First-principles data

crystal, space group, functional, result
Pd3Al2, I4/mmm, DFT (r2SCAN), zz component of the Al electric-field-gradient tensor in its principal axis system 0.46 ×10²¹ V/m²; asymmetry parameter of the electric field gradient at Al 0.00; magnitude of the Al quadrupole coupling constant 1.62 MHz; maximum aluminum nuclear quadrupole resonance (NQR) frequency 0.485 MHz
YMg2Ag4Zn, R-3m, DFT (r2SCAN), zz component of the Y electric-field-gradient tensor in its principal axis system -2.28 ×10²¹ V/m²; asymmetry parameter of the electric field gradient at Y 0.00; zz component of the Mg electric-field-gradient tensor in its principal axis system 0.94 ×10²¹ V/m²; asymmetry parameter of the electric field gradient at Mg 0.00; magnitude of the Mg quadrupole coupling constant 4.50 MHz; maximum magnesium nuclear quadrupole resonance (NQR) frequency 1.35 MHz
YTiSi2O7, C2, r2SCAN+U, zz component of the Y electric-field-gradient tensor in its principal axis system 12.7 ×10²¹ V/m²; asymmetry parameter of the electric field gradient at Y 0.75; zz component of the Ti electric-field-gradient tensor in its principal axis system 4.69 ×10²¹ V/m²; asymmetry parameter of the electric field gradient at Ti 0.04; magnitude of the Ti quadrupole coupling constant 28.0 MHz; maximum titanium nuclear quadrupole resonance (NQR) frequency 6.00 MHz
AcSbO4, P21/c, DFT (r2SCAN), zz component of the Ac electric-field-gradient tensor in its principal axis system 21.7 ×10²¹ V/m²; asymmetry parameter of the electric field gradient at Ac 0.96; zz component of the Sb electric-field-gradient tensor in its principal axis system 4.15 ×10²¹ V/m²; asymmetry parameter of the electric field gradient at Sb 0.92; magnitude of the Sb quadrupole coupling constant 54.5 MHz; maximum antimony nuclear quadrupole resonance (NQR) frequency 14.6 MHz
Sc3PdGa3Ge2, P-62m, DFT (r2SCAN), zz component of the Ge electric-field-gradient tensor in its principal axis system -9.64 ×10²¹ V/m²; asymmetry parameter of the electric field gradient at Ge 0.00; magnitude of the Ge quadrupole coupling constant 45.7 MHz; maximum germanium nuclear quadrupole resonance (NQR) frequency 7.61 MHz
Cs2CeSm2S6, C2/m, r2SCAN+rVV10, zz component of the Cs electric-field-gradient tensor in its principal axis system -12.4 ×10²¹ V/m²; asymmetry parameter of the electric field gradient at Cs 0.07; magnitude of the Cs quadrupole coupling constant 1.02 MHz; maximum cesium nuclear quadrupole resonance (NQR) frequency 0.219 MHz; zz component of the Ce electric-field-gradient tensor in its principal axis system 6.69 ×10²¹ V/m²; asymmetry parameter of the electric field gradient at Ce 0.08
Mg3InN, Pm-3m, DFT (r2SCAN), zz component of the Mg electric-field-gradient tensor in its principal axis system -3.28 ×10²¹ V/m²; asymmetry parameter of the electric field gradient at Mg 0.00; magnitude of the Mg quadrupole coupling constant 15.8 MHz; maximum magnesium nuclear quadrupole resonance (NQR) frequency 4.73 MHz; zz component of the In electric-field-gradient tensor in its principal axis system 0.00 ×10²¹ V/m²; zz component of the N electric-field-gradient tensor in its principal axis system 0.00 ×10²¹ V/m²
NbRhZn, P-62m, DFT (r2SCAN), zz component of the Nb electric-field-gradient tensor in its principal axis system -3.85 ×10²¹ V/m²; asymmetry parameter of the electric field gradient at Nb 0.46; magnitude of the Nb quadrupole coupling constant 29.8 MHz; maximum niobium nuclear quadrupole resonance (NQR) frequency 4.87 MHz; zz component of the Zn electric-field-gradient tensor in its principal axis system 3.27 ×10²¹ V/m²; asymmetry parameter of the electric field gradient at Zn 0.31
X2-Er2SiO5, C2/c, DFT (r2SCAN), zz component of the Si electric-field-gradient tensor in its principal axis system 1.37 ×10²¹ V/m²; asymmetry parameter of the electric field gradient at Si 0.96
FrPd2Sb, Pmmn, r2SCAN+rVV10, zz component of the Fr electric-field-gradient tensor in its principal axis system -33.4 ×10²¹ V/m²; asymmetry parameter of the electric field gradient at Fr 0.12; zz component of the Pd electric-field-gradient tensor in its principal axis system 6.49 ×10²¹ V/m²; asymmetry parameter of the electric field gradient at Pd 0.21; magnitude of the Pd quadrupole coupling constant 104 MHz; maximum palladium nuclear quadrupole resonance (NQR) frequency 30.8 MHz
MgHfZnSn, Pmmm, DFT (r2SCAN), zz component of the Sn electric-field-gradient tensor in its principal axis system 17.2 ×10²¹ V/m²; asymmetry parameter of the electric field gradient at Sn 0.49
Y3Co3In, Cmcm, DFT (r2SCAN), zz component of the In electric-field-gradient tensor in its principal axis system 13.6 ×10²¹ V/m²; asymmetry parameter of the electric field gradient at In 0.39; magnitude of the In quadrupole coupling constant 255 MHz; maximum indium nuclear quadrupole resonance (NQR) frequency 41.9 MHz
In2TeS2, I4_1md, r2SCAN+rVV10, zz component of the S electric-field-gradient tensor in its principal axis system -4.14 ×10²¹ V/m²; asymmetry parameter of the electric field gradient at S 0.30; magnitude of the S quadrupole coupling constant 6.95 MHz; maximum sulfur nuclear quadrupole resonance (NQR) frequency 3.53 MHz
TiTaNb2C4, P2/m, DFT (r2SCAN), zz component of the Ti electric-field-gradient tensor in its principal axis system -0.34 ×10²¹ V/m²; asymmetry parameter of the electric field gradient at Ti 0.81; magnitude of the Ti quadrupole coupling constant 2.03 MHz; maximum titanium nuclear quadrupole resonance (NQR) frequency 0.404 MHz; zz component of the Ta electric-field-gradient tensor in its principal axis system -2.53 ×10²¹ V/m²; asymmetry parameter of the electric field gradient at Ta 0.79
Rh4GaGe3, R3, DFT (r2SCAN), zz component of the Ga electric-field-gradient tensor in its principal axis system -6.32 ×10²¹ V/m²; asymmetry parameter of the electric field gradient at Ga 0.00; magnitude of the Ga quadrupole coupling constant 26.1 MHz; maximum gallium nuclear quadrupole resonance (NQR) frequency 13.1 MHz; zz component of the Ge electric-field-gradient tensor in its principal axis system -8.89 ×10²¹ V/m²; asymmetry parameter of the electric field gradient at Ge 0.20
ScMnRu2, P4/mmm, DFT (r2SCAN), zz component of the Sc electric-field-gradient tensor in its principal axis system 0.43 ×10²¹ V/m²; asymmetry parameter of the electric field gradient at Sc 0.00; magnitude of the Sc quadrupole coupling constant 2.28 MHz; maximum scandium nuclear quadrupole resonance (NQR) frequency 0.488 MHz; zz component of the Mn electric-field-gradient tensor in its principal axis system -0.12 ×10²¹ V/m²; asymmetry parameter of the electric field gradient at Mn 0.00
Mg4ZnGa, R-3m, DFT (r2SCAN), zz component of the Zn electric-field-gradient tensor in its principal axis system -0.96 ×10²¹ V/m²; asymmetry parameter of the electric field gradient at Zn 0.00; magnitude of the Zn quadrupole coupling constant 2.82 MHz; maximum zinc nuclear quadrupole resonance (NQR) frequency 0.847 MHz; zz component of the Ga electric-field-gradient tensor in its principal axis system 1.79 ×10²¹ V/m²; asymmetry parameter of the electric field gradient at Ga 0.00
La2Ni15Rh2, R-3m, DFT (r2SCAN), zz component of the La electric-field-gradient tensor in its principal axis system 3.53 ×10²¹ V/m²; asymmetry parameter of the electric field gradient at La 0.00; magnitude of the La quadrupole coupling constant 17.6 MHz; maximum lanthanum nuclear quadrupole resonance (NQR) frequency 3.76 MHz; zz component of the Rh electric-field-gradient tensor in its principal axis system 2.42 ×10²¹ V/m²; asymmetry parameter of the electric field gradient at Rh 0.00
SrCoAl6, P4/mmm, DFT (r2SCAN), zz component of the Sr electric-field-gradient tensor in its principal axis system 4.93 ×10²¹ V/m²; asymmetry parameter of the electric field gradient at Sr 0.00; magnitude of the Sr quadrupole coupling constant 36.4 MHz; maximum strontium nuclear quadrupole resonance (NQR) frequency 6.06 MHz; zz component of the Co electric-field-gradient tensor in its principal axis system 0.60 ×10²¹ V/m²; asymmetry parameter of the electric field gradient at Co 0.00
KFe2Se3, Cmcm, DFT (r2SCAN), zz component of the K electric-field-gradient tensor in its principal axis system 0.32 ×10²¹ V/m²; asymmetry parameter of the electric field gradient at K 0.09; magnitude of the K quadrupole coupling constant 0.466 MHz; maximum potassium nuclear quadrupole resonance (NQR) frequency 0.233 MHz; zz component of the Fe electric-field-gradient tensor in its principal axis system 3.37 ×10²¹ V/m²; asymmetry parameter of the electric field gradient at Fe 0.50
BaSn2Bi, Cmcm, r2SCAN+rVV10, zz component of the Ba electric-field-gradient tensor in its principal axis system -0.56 ×10²¹ V/m²; asymmetry parameter of the electric field gradient at Ba 0.34; magnitude of the Ba quadrupole coupling constant 3.18 MHz; maximum barium nuclear quadrupole resonance (NQR) frequency 1.62 MHz; zz component of the Sn electric-field-gradient tensor in its principal axis system 7.31 ×10²¹ V/m²; asymmetry parameter of the electric field gradient at Sn 0.56
Sr8AuGa2, Cm, DFT (r2SCAN), zz component of the Ga electric-field-gradient tensor in its principal axis system 7.53 ×10²¹ V/m²; magnitude of the Ga quadrupole coupling constant 31.1 MHz; maximum gallium nuclear quadrupole resonance (NQR) frequency 15.9 MHz
Ti3Rh2Ga3, P-62m, DFT (r2SCAN), zz component of the Ti electric-field-gradient tensor in its principal axis system 3.72 ×10²¹ V/m²; asymmetry parameter of the electric field gradient at Ti 0.50; magnitude of the Ti quadrupole coupling constant 22.2 MHz; maximum titanium nuclear quadrupole resonance (NQR) frequency 4.64 MHz; zz component of the Rh electric-field-gradient tensor in its principal axis system 7.76 ×10²¹ V/m²; asymmetry parameter of the electric field gradient at Rh 0.00
lanthanum nickel borocarbide, I4/mmm, DFT (r2SCAN), zz component of the La electric-field-gradient tensor in its principal axis system 11.4 ×10²¹ V/m²; asymmetry parameter of the electric field gradient at La 0.00; magnitude of the La quadrupole coupling constant 56.8 MHz; maximum lanthanum nuclear quadrupole resonance (NQR) frequency 12.2 MHz; zz component of the Ni electric-field-gradient tensor in its principal axis system 3.60 ×10²¹ V/m²; asymmetry parameter of the electric field gradient at Ni 0.00
RhSbO4, P21/c, DFT (r2SCAN), zz component of the Rh electric-field-gradient tensor in its principal axis system 7.19 ×10²¹ V/m²; asymmetry parameter of the electric field gradient at Rh 0.43; zz component of the Sb electric-field-gradient tensor in its principal axis system -11.8 ×10²¹ V/m²; asymmetry parameter of the electric field gradient at Sb 0.12; magnitude of the Sb quadrupole coupling constant 155 MHz; maximum antimony nuclear quadrupole resonance (NQR) frequency 46.5 MHz
WMoCr, I4mm, DFT (r2SCAN), zz component of the Mo electric-field-gradient tensor in its principal axis system 0.85 ×10²¹ V/m²; asymmetry parameter of the electric field gradient at Mo 0.00; magnitude of the Mo quadrupole coupling constant 0.451 MHz; maximum molybdenum nuclear quadrupole resonance (NQR) frequency 0.135 MHz; zz component of the Cr electric-field-gradient tensor in its principal axis system -0.58 ×10²¹ V/m²; asymmetry parameter of the electric field gradient at Cr 0.00
Cu2AsSeS2, Cmc2_1, DFT (r2SCAN), zz component of the Cu electric-field-gradient tensor in its principal axis system 3.22 ×10²¹ V/m²; asymmetry parameter of the electric field gradient at Cu 0.53; magnitude of the Cu quadrupole coupling constant 17.1 MHz; maximum copper nuclear quadrupole resonance (NQR) frequency 8.95 MHz; zz component of the As electric-field-gradient tensor in its principal axis system -13.3 ×10²¹ V/m²; asymmetry parameter of the electric field gradient at As 0.29
CuHBS3O12, P-1, r2SCAN+U, zz component of the H electric-field-gradient tensor in its principal axis system 2.33 ×10²¹ V/m²; asymmetry parameter of the electric field gradient at H 0.19; magnitude of the H quadrupole coupling constant 0.161 MHz; maximum hydrogen nuclear quadrupole resonance (NQR) frequency 0.128 MHz; zz component of the B electric-field-gradient tensor in its principal axis system 0.31 ×10²¹ V/m²; asymmetry parameter of the electric field gradient at B 0.58
SrAg2Ga2, P4/nmm, DFT (r2SCAN), zz component of the Sr electric-field-gradient tensor in its principal axis system 1.22 ×10²¹ V/m²; asymmetry parameter of the electric field gradient at Sr 0.00; magnitude of the Sr quadrupole coupling constant 8.99 MHz; maximum strontium nuclear quadrupole resonance (NQR) frequency 1.50 MHz
BiSb3Te6, R3m, r2SCAN+rVV10, zz component of the Bi electric-field-gradient tensor in its principal axis system 4.89 ×10²¹ V/m²; asymmetry parameter of the electric field gradient at Bi 0.00; magnitude of the Bi quadrupole coupling constant 49.9 MHz; maximum bismuth nuclear quadrupole resonance (NQR) frequency 8.32 MHz
YSc4Zr, Amm2, DFT (r2SCAN), zz component of the Y electric-field-gradient tensor in its principal axis system -2.93 ×10²¹ V/m²; asymmetry parameter of the electric field gradient at Y 0.12; zz component of the Zr electric-field-gradient tensor in its principal axis system -4.43 ×10²¹ V/m²; asymmetry parameter of the electric field gradient at Zr 0.77; magnitude of the Zr quadrupole coupling constant 18.8 MHz; maximum zirconium nuclear quadrupole resonance (NQR) frequency 5.18 MHz
C4H4N4O, P21/c, r2SCAN+rVV10, zz component of the O electric-field-gradient tensor in its principal axis system -22.0 ×10²¹ V/m²; asymmetry parameter of the electric field gradient at O 0.42; magnitude of the O quadrupole coupling constant 13.6 MHz; maximum oxygen nuclear quadrupole resonance (NQR) frequency 3.96 MHz